| Formula | Symmetry | Theory | Result |
|---|---|---|---|
| GaPO4 | #82 | r²SCAN0 | unit cell volume 179.6 Å³; number of formula units Z 2 |
| TbZrNi2Sb2 | R3m | r²SCAN | unit cell volume (hexagonal axes) 361.1 Å³; number of formula units Z 3 |
| cesium rubidium gold arsenide CsRb2Au3As2 | #166 | HSE | unit cell volume (hexagonal axes, Z = 3) 766.1 Å³ |
| CaFe2SiP | #107 | HSE | unit cell volume 145.0 Å³; number of formula units Z 2 |
| lithium niobate-type ZnGeO3 | - | GGA-PBEsol | unit cell volume (hexagonal axes) 287.5 Å³; number of formula units Z 6 |
| nickel antimonide Ni3Sb | #221 | OFR2 | unit cell volume 49.93 Å³; number of atoms in the cell 4; volume per atom 12.48 Å³ |
| barium manganese niobium oxide BaMnNbO5 | #2 | r²SCAN+U | unit cell volume (Z = 4) 406.7 Å³; volume per atom 12.71 Å³ |
| Y6ThSe8 | Cmmm | r²SCAN | unit cell volume (30 atoms) 764.1 Å³; volume per atom 25.47 Å³ |